RbPdTlP2 (Cmcm), element: Rb
functional: r2SCAN, harmonic, at constant volume
C_v (r2SCAN, harmonic, T = 298 K): 117.5 J/(mol K)

purple plague (Al2Au), element: Al
functional: r2SCAN, harmonic, at constant volume
C_v (r2SCAN, harmonic, T = 298 K): 68.4 J/(mol K)

B2 ScPt (Pm-3m)
functional: r2SCAN, harmonic, at constant volume
C_v (r2SCAN, harmonic, T = 298 K): 47.8 J/(mol K)

Mg3W2TeO12 (P2/c), element: Te
functional: r2SCAN, harmonic, at constant volume
C_v (r2SCAN, harmonic, T = 298 K): 320 J/(mol K)